Simulation summary

With GGA-PBEsol, we obtain for ordered HgS0.75Se0.25 in P3m1, #156 a conventional cell volume (8 atoms) of 210.9 Å³ and a volume per atom of 26.37 Å³.